{"formula": "AgSn2", "sg": "I4/mcm, No. 140", "xc": "hybrid DFT (HSE06)", "remark": "doubtful: differences from other cells or methods may come from unequal k-meshes, smearings or other settings", "maximum phonon frequency at Γ (simulation cell) [1/cm]": 146.0}
{"formula": "apatite-type strontium chlorovanadate", "xc": "DFT (r2SCAN)", "electron Fröhlich parameter α_e": 13.8, "average energy of the polar longitudinal-optic modes [meV]": 42}
{"formula": "Ru4IrGa5", "sg": "P4/mmm", "xc": "DFT (r2SCAN)", "average partial charge on ruthenium by Bader partitioning [e]": -0.57, "average partial charge on iridium by Bader partitioning [e]": -0.90, "average partial charge on gallium by Bader partitioning [e]": 0.63}
{"formula": "LaInOSe2", "sg": "Aem2", "xc": "r2SCAN+D3(BJ)-ATM", "theoretical E_g [eV]": 1.24}
{"formula": "PtS", "sg": "P42/mmc", "case": "interstitial Li", "xc": "r2SCAN with HSE06 band edges", "(1+/0) defect level above the top of the valence band [eV]": 1.63, "donor ionization energy (1+/0) [eV]": 0.02}
{"formula": "BiGaTe", "sg": "Pnma, No. 62", "xc": "PET-OMat-S (machine-learned potential)", "remark": "doubtful: it relaxed to a cell whose proportions differ from the given one's by over 8%", "ΔE_f [eV per atom]": -0.20}
{"formula": "lithium closo-decaborate (Li2B10H10)", "sg": "P6_422, No. 181", "case": "electrons in the conduction band", "xc": "r2SCAN+SOC", "thermopower S with 1e+18 carriers/cm³ at 300 K [μV/K]": -636, "thermopower S with 1e+19 carriers/cm³ at 300 K [μV/K]": -438, "thermopower S with 1e+20 carriers/cm³ at 300 K [μV/K]": -242, "thermopower S with 1e+21 carriers/cm³ at 300 K [μV/K]": -67}
{"formula": "beta-tungsten trioxide", "sg": "Pbcn, No. 60", "experiment": "WO3 (P21/c): electronic permittivity = 5 (300 K), refractive index = 2.5 (single crystal, 298 K, mean of principal indices, modified Chaulnes method), size of the birefringence = 0.42 (single crystal, 298 K, maximum birefringence, modified Chaulnes method)", "xc": "hybrid DFT (HSE06)", "optical permittivity ε_opt": 4.86, "real part of the refractive index": 2.21, "n_max − n_min": 0.256, "reflectivity below the band gap": 0.141, "electronic polarizability α_e [Å³ per formula unit]": 7.26}
{"formula": "Ni4Sr3Zn4", "sg": "I-43m, No. 217", "xc": "DFT (r2SCAN)", "intermediate-to-maximum principal plasma frequency ratio": 1, "solar absorptance of a flat surface [%]": 39, "visible light transmittance of a film 200 nm thick [%]": 0.00, "quasi-static Q_LSPR (−ε_1/ε_2) at 555 nm": 0.44, "spectral reflectance at 555 nm [%]": 55, "polarization-dependent reflectance difference (555 nm) [points]": 0}
{"formula": "Al2Ca4N", "sg": "I4_1/amd, No. 141", "xc": "DFT (r2SCAN)", "aluminum electric field gradient (V_zz) [×10²¹ V/m²]": -0.92, "EFG asymmetry (Al)": 0.36, "absolute value of the nuclear quadrupole coupling constant of aluminum [MHz]": 3.26, "Al NQR frequency ν_NQR (highest line) [MHz]": 0.955, "nitrogen electric field gradient (V_zz) [×10²¹ V/m²]": -0.53, "EFG asymmetry (N)": 0.00}
{"formula": "Ca3Cu3Zn", "sg": "C2/m, No. 12", "xc": "DFT (r2SCAN)", "unscreened Drude plasma energy [eV]": 3.73, "smallest eigenvalue of the unscreened plasma frequency tensor [eV]": 2.84, "energy of the lowest plasmon mode [eV]": 10.70, "quasi-static Q_LSPR (−ε_1/ε_2) at 633 nm": 0.98, "solar-weighted absorptance of an optically thick sample [%]": 29, "visible light transmittance of a 10 nm film [%]": 39}
{"formula": "glassy Hf0.64Al0.36O1.301N0.346", "xc": "r2SCAN+rVV10", "remark": "a learned potential made the glass", "density d [g/cc]": 7.88}
{"formula": "La2ZnGa10", "sg": "I4/mmm", "case": "(001) surface, ending in half a plane of Zn over 2 Ga", "xc": "DFT (r2SCAN)", "isotropic part of the surface stress tensor (positive for tension) [N/m]": 3.8}
{"formula": "BiGa(SeO3)3", "sg": "P212121", "xc": "r2SCAN shifted to the HSE06 gap+SOC", "long-wavelength refractive index": 1.97, "optical permittivity ε_opt": 3.86, "589 nm refractive index": 2.02, "birefringence Δn at long wavelengths": 0.026, "Δn(589 nm)": 0.026, "Abbe no.": 26}
{"formula": "Ag2Cu2S4Ti", "sg": "I-42m, No. 121", "xc": "MACE-MPA-0 (machine-learned potential)", "bulk modulus K [GPa]": 54}
{"formula": "LiNp5S8", "sg": "P1, No. 1", "case": "237Np Mössbauer spectrum", "xc": "DFT (r2SCAN)", "average Mössbauer isomer shift (IS) referenced to NpAl2 [mm/s]": 26}